crystal & space group & case & method & remark & result & experimental value \\
\hline
Ba2In2Bi2Sb & C2/m & - & r2SCAN+rVV10 & - & N(EF) including spin-orbit coupling 0.31 per eV per atom & - \\
Na2AgAsSe4 & I-4 & - & r2SCAN+rVV10 & - & E_form -0.56 eV/atom & - \\
CoAuSn6 & R-3 & - & HISS & - & cell volume per atom 23.5 A^3/atom & - \\
Pd12TiSb3 & P4/mmm, tetragonal & - & r2SCAN & - & reflectance at 450 nm 60 %; reflectance at 550 nm 63 %; reflectance at 633 nm 64 %; reflectance at 650 nm 63 % & - \\
MoFr2OF5 & I4mm, tetragonal & - & r2SCAN+U & - & magnetic moment per atom 0.11 μ_B/atom & - \\
CrAl2La3O9 & P-3m1, trigonal & - & r2SCAN+U & - & modulus of the chromium nuclear quadrupole coupling e²Qq/h 0.328 MHz; highest nuclear quadrupole resonance frequency of chromium 0.166 MHz & - \\
P63/mcm Y5Ge3 (0001)/P21/c Ba2Bi2O5 (10-1) junction & - & - & r2SCAN+rVV10 & this method failed a lab check: work of separation & interfacial work of separation 2.63 J/m2 & - \\
non-crystalline TiO2 & - & Os_{Ti} defect, mean over sites & HSE06 & this method missed its lab check; a learned potential made the glass; only 3 of 6 sites gave a value & vertical defect level above Ev, charge state -1 to -2 4.19 eV; unrelaxed charge transition level, energy below E_CBM, -1 → -2 in the -1 geometry 0.06 eV & - \\
Ca3AlP3 & Pnma & (100) surface, ending in P over Ca, from the bulk band edges & HSE06 & - & surface electron affinity (EA) 2.22 eV & - \\
AgYSe2 & C2/m, monoclinic & +1% biaxial strain in the (010) plane & PBEsol & - & lowest q = 0 optical phonon frequency ν_opt (minus sign if imaginary) 52.17 cm^-1; mean high-frequency relative permittivity 8.553; n∞ (orientational average) 2.925 & - \\
BaMgPdZn & R3m & neutral Pd interstitial, 32-atom cell, from the pure elements & MACE-MPA-0 (machine-learned potential) & - & defect formation enthalpy ΔHf -0.30 eV & - \\
CaAgSb & F-43m & - & PBEsol & - & lowest q = 0 optical phonon frequency ν_opt (minus sign if imaginary) 123.7 cm^-1 & - \\
Sc2LaNC2 & P-3m1, trigonal & on the lattice of LaSc2NO2 & MACE-MPA-0 (machine-learned potential) & without LO-TO splitting & highest-frequency Γ mode without LO–TO splitting 526 cm^-1 & - \\
Ir2Ca3As4 & C2/m, monoclinic & - & r2SCAN & - & average Bader volume of Ca 13.8 Å^3; average Bader volume of Ir 22.7 Å^3; average Bader volume of As 26.2 Å^3 & - \\
ZrO5C2 & R-3m, rhombohedral & - & r2SCAN+rVV10 & - & ρ 2.47 g/cc; energy above the convex hull of competing phases 161 meV per atom; cohesive energy Ec 6.50 eV/atom & - \\
CuV7 & Im-3m, cubic & - & r2SCAN & - & ρ 6.723 g/cc; mean nearest-neighbour (NN) spacing 2.564 Å; lattice parameter a 5.921 Å; average distance from the Cu site to its 8 nearest neighbors 2.564 Å & - \\
TbCe3Rb4S8 & R-3m, rhombohedral & - & r2SCAN+rVV10 & - & closest Tb–S contact distance 2.80 Å; closest Ce–S contact distance 2.86 Å; closest Rb–S contact distance 3.32 Å & - \\
SnMoHf2 & P4/mmm, tetragonal & - & r2SCAN & - & modulus of elasticity in shear 59.9 GPa; Young's modulus E 158 GPa; Poisson's ratio σ 0.32; ρ 12 g/cc; bulk modulus under hydrostatic loading 144 GPa; universal anisotropy 0.36 & - \\
antarcticite (CaCl2·6H2O) & - & - & r2SCAN and r2SCAN+rVV10 & signs depend on the cell's orientation & ionic Pockels coefficient r41 -0.85 pm/V; ionic Pockels coefficient r11 -0.55 pm/V & - \\
VReSe3Te & Pm & - & r2SCAN+D3(BJ) & - & cell volume per atom 21.4 A^3/atom & - \\
SiH3F2NOS & P-1, triclinic & at 0.5 GPa & r2SCAN+D3(BJ) & - & cell volume per atom 12.6 A^3/atom & - \\
CeAg2CuCl8 & P-1 & - & r2SCAN+U+rVV10 & - & E_form -1.28 eV/atom & - \\
La3AsO3 & C2/m, monoclinic & - & r2SCAN & - & mean phonon frequency ⟨ω⟩ for La atoms 126 cm^-1; mean phonon frequency ⟨ω⟩ for As atoms 118 cm^-1; mean phonon frequency ⟨ω⟩ for O atoms 333 cm^-1 & - \\
Al2InNP2 & P3m1, trigonal & at 16 GPa & MN15-L & - & calculated smallest valence-to-conduction band gap at the same k-point 0.770 eV & - \\
Ba5Sb2O2 & C2/m & - & r2SCAN+rVV10 & - & modulus of the oxygen nuclear quadrupole coupling e²Qq/h 0.516 MHz; highest nuclear quadrupole resonance frequency of oxygen 0.145 MHz & - \\
ordered GeSb0.25As1.75 & Pmc21, orthorhombic & - & r2SCAN+rVV10 & - & modulus of elasticity in shear 19 GPa; Young's modulus E 45 GPa & - \\
Sn2K2S5 & C2/c, monoclinic & on the r2SCAN+rVV10 structure & QSGW with the vertex & - & calculated band-gap energy 3.04 eV & band gap 2.36 eV (monoclinic) \\
Ir2Co & I4/mmm, tetragonal & - & r2SCAN & - & magnitude of the Co spin magnetic moment with spin-orbit coupling 1.95 Bohr magnetons; magnitude of the Ir spin magnetic moment with spin-orbit coupling 0.34 Bohr magnetons & - \\
HfTi2O & Cmmm & - & HSE06 & - & vt (polycrystal) 3.724 km/s; Debye temperature from elastic wave velocities 503.5 K & - \\
IrSnCrO6 & P42nm, tetragonal & at 600 K & r2SCAN+U & - & lattice contribution to the thermal conductivity 14 W/m·K; lattice thermal conductivity κ_pure of isotopically pure material 14 W/m·K; lattice thermal conductivity at a grain size of 100 nm 8.2 W/m·K; lattice thermal diffusivity (D_lat) 4.0 mm²/s; constant-volume heat capacity 3.46 MJ/(m³ K); mode-heat-capacity-weighted average anharmonic linewidth as a percentage of frequency 1.5 & - \\
GaNaSi2O6 clinopyroxene & - & at 300 K & r2SCAN & - & frequency at which the normalised accumulated lattice thermal conductivity for 100 nm crystallites reaches 50% 107 cm^-1; frequency at which the normalised accumulated lattice thermal conductivity for 100 nm crystallites reaches 90% 344 cm^-1 & - \\
AuMoV2(1 1 0) surface & P4/mmm, tetragonal & 6.6 Å film & r2SCAN & - & work function φ 4.64 eV & - \\